Computed values

Compound & Space group & Theory & Result \\
\hline
TiMnFeGa & F$\bar{4}$3m, cubic & r2SCAN + SOC & orbital moments (spins along a, Ti) -0.017 μB; orbital moments (spins along a, Mn) 0.009 μB; orbital moments (spins along a, Fe) 0.050 μB \\
Na$_3$Cu$_2$SbO$_6$ & C2/m, monoclinic & r2SCAN + SOC & orbital moments (spins along [−0.14 1 −0.13], Cu) 0.027 μB; orbital moments (spins along [1 0.06 0.85], Cu) 0.027 μB \\